PBEsol gives Zr<sub>2</sub>Cd in I4/mmm, #139 a ρ<sub>calc</sub> of 7.66 g/cc and a total density of states (TDOS) at E<sub>F</sub> of 0.80 per eV per atom.